r2SCAN meta-GGA run on orthorhombic LaErO3 in #62 finished: La-projected mean phonon frequency = 129 cm-1, Er-projected mean phonon frequency = 146 cm-1, O-projected mean phonon frequency = 363 cm-1